- Hf4WCr (P4/mmm): PBEsol heat of formation 0.15 eV/atom
- cubic KMgF3(110) on top of cubic BaSnO3(110), lattice match 3: r2SCAN+rVV10 with HSE06 band edges valence-band edge of the film above that of the substrate -2.74 eV, conduction-band edge of the film above that of the substrate 4.47 eV
- Sr8Ag (I4/mmm): r²SCAN CIELAB lightness L* 86, CIE a* 0.00, b* (CIELAB color) 11, CIELAB chroma 11
- amorphous HfAlON (23.8 at.% Hf, 17.3 at.% Al, 29.4 at.% O and 29.4 at.% N): r2SCAN with HSE06's shift (remark: a learned potential made the glass) theoretical Tauc band gap 3.61 eV, real part of the refractive index at 633 nm 2.271
- Ca6PtO8 (Fm-3m), electron transport: HSE06+SOC Seebeck coefficient S at T = 900 K and doping concentration 1e+18 cm⁻³ -693 uV/K, Seebeck coefficient S at T = 900 K and doping concentration 1e+19 cm⁻³ -494 uV/K, Seebeck coefficient S at T = 900 K and doping concentration 1e+20 cm⁻³ -298 uV/K, Seebeck coefficient S at T = 900 K and doping concentration 1e+21 cm⁻³ -119 uV/K
- alpha-MoTe2, -1% uniaxial strain along [0001]: PBEsol on HSE06 bands+SOC (remark: doubtful) orientation-averaged electron mobility at 300 K 156.0 cm²/(V s), longitudinal electron mobility (parallel to stress, 300 K) 165.9 cm²/(V s)
- δ-GaSe (P63mc), holes: r2SCAN+SOC Seebeck coefficient S at T = 900 K and doping concentration 1e+18 cm⁻³ 584 uV/K, Seebeck coefficient S at T = 900 K and doping concentration 1e+19 cm⁻³ 386 uV/K, Seebeck coefficient S at T = 900 K and doping concentration 1e+20 cm⁻³ 191 uV/K, Seebeck coefficient S at T = 900 K and doping concentration 1e+21 cm⁻³ 52 uV/K
- InRhTiO5 (Cc): r²SCAN theoretical smallest direct band-gap energy Eg,dir 1.62 eV
- K3GaF6 (R-3): r²SCAN electron occupation of the 2p subshell per fluorine atom 5.7, barycentre of the filled part of the F 2p band referenced to the valence band edge Ev -0.90 eV
- CaCuAs (P6_3/mmc), Se_As center: r2SCAN with HSE06 band edges ε(+1/0) − Ev 0.49 eV, Ec − ε(+1/0) 0.02 eV
- LuScAs2O8 (I-4m2), +1.5% shear strain between [001] and [100]: HSE06 theoretical Eg 5.95 eV
- SiTe (Cmc2_1), -2% biaxial strain in the (010) plane: r2SCAN+D3(BJ) lowest Γ-point phonon frequency excluding acoustic modes (imaginary reported as negative) 56.79 cm^-1
- beta-Ga2O3 (C2/m), Ga_i-Mg_Ga: r²SCAN metastable ε(+1/0) − Ev 2.97 eV
- MgGaSn (I4mm): r²SCAN elastic tensor component C11 71.8 GPa, elastic tensor component C12 44.2 GPa, elastic tensor component C13 36.9 GPa, elastic tensor component C33 82.4 GPa, elastic tensor component C44 5.3 GPa, elastic tensor component C66 2.6 GPa
- C11H5F4NO (P-1): HSE06 theoretical Eg 3.45 eV
- BaSrNiWO6 (F-43m): r2SCAN+U B/G 1.86, speed of longitudinal sound waves 5.93 km s⁻¹, transverse wave speed cT 3.32 km s⁻¹, average sound speed v_avg 3.70 km s⁻¹, Debye temperature TD 471 K, minimal lattice thermal conductivity (k_min) 1.3 W m-1 K-1
- Y2MnSnO6 (R3): r2SCAN+U and HSE06 elastic tensor component C11 260 GPa, elastic tensor component C12 140 GPa, elastic tensor component C13 87.0 GPa, elastic tensor component C33 160 GPa, elastic tensor component C44 57.2 GPa, elastic tensor component C14 7.4 GPa
- RhGeTe (Pbca), Br_Te center, in the growth that favours it most: r2SCAN with HSE06 band edges (remark: further charges may be stable) formation energy at the VBM for charge state +1 0.56 eV, formation energy at the VBM for charge state 0 1.21 eV
- Ba2CuO2Se (P4/mmm): r²SCAN rms displacement of Ba along c at 298 K 0.086 Å, root mean square atomic displacement (Ba, ⊥ c, 298 K) 0.086 Å, rms displacement of Cu along c at 298 K 0.093 Å, root mean square atomic displacement (Cu, ⊥ c, 298 K) 0.071 Å, rms displacement of O along c at 298 K 0.106 Å, root mean square atomic displacement (O, ⊥ c, 298 K) 0.085 Å
- Fe6Co (R-3): r²SCAN DOS at EF 0.64 per eV per atom
- Y3NbO7 (Cmcm), +2.4% biaxial strain in the (001) plane: GW (G₀W₀@r2SCAN) theoretical Eg 4.76 eV
- C5H5AgClN3O3 (P21212): r2SCAN+rVV10 electron occupation of the 4d subshell per silver atom 9.9, barycentre of the filled part of the Ag 4d band referenced to the valence band edge Ev -1.63 eV, electron occupation of the 2p subshell per carbon atom 2.7, barycentre of the filled part of the C 2p band referenced to the valence band edge Ev -5.82 eV, electron occupation of the 2p subshell per oxygen atom 4.5, barycentre of the filled part of the O 2p band referenced to the valence band edge Ev -4.09 eV
- LiSc2TaO6 (R3), +2.25% biaxial strain in the (0001) plane, other dimensions held: MACE-MPA-0 (machine-learned potential) lowest Γ-point phonon frequency excluding acoustic modes (imaginary reported as negative) 127.9 cm^-1
- SrCa2Mg (P4mm): r²SCAN average interband dielectric loss factor ε″ over the 800–2500 nm band 22
- BaRuO4F (010) surface (P-1), outermost layer O, subsurface O: r²SCAN surface energy γ 0.18 J/m²
- Rb3Tl2I5 (C2/m), interstitial H: r2SCAN+rVV10 with HSE06 band edges E_ZPL (electron capture, initial charge 0) 2.01 eV, dFC (electron capture, initial charge state 0) 0.99 eV, avg. phonon energy (e⁻ capture at q = 0) 39 meV, classical electron capture barrier for charge state 0 0.26 eV, peak photon energy emitted if electron capture by the 0 charge state is radiative 1.02 eV, emission FWHM at 300 K for electron capture in charge state 0 0.58 eV
- Fe5Ge2 (C2/m): r2SCAN+SOC μ₀M_spin 1.75 T
- Mg2Zn3SeS4 (I-4m2): r²SCAN (remark: signs depend on the cell's orientation) ionic contribution to the clamped EO tensor element r13 0.17 pm/V, ionic contribution to the clamped EO tensor element r51 -0.06 pm/V
- YCoC2 (Amm2), neutral Co vacancy, Co-rich: r²SCAN ΔEf 1.32 eV
- Ga0.1875In0.8125Sb/CdTe heterojunction on InSb(110): HSE06+SOC (remark: a layer has next to no gap) valence-band edge of the first layer above that of the second layer 0.747 eV, theoretical Eg(first layer) -0.073 eV, theoretical Eg(second layer) 1.267 eV
- ScGaGe (Cmmm): r²SCAN imaginary part of the interband dielectric function at 3 eV 19, imaginary part of the interband dielectric function at 5 eV 8.7
- Sr2YZrO6 (P2_1/c): r²SCAN (remark: without LO-TO splitting) highest Γ-point phonon frequency 700 cm^-1